Simulation summary

At the r2SCAN+rVV10 level, C0.61Si0.39 glass (ρ = 2.719 g/cm³) (remark: a learned potential made the glass) shows a pressure of -6.3 GPa. At the r2SCAN+rVV10 level, amorphous C60H23Si9O8 at 2.259 g/cm³ (remark: a learned potential made the glass) shows a pressure of 4.4 GPa.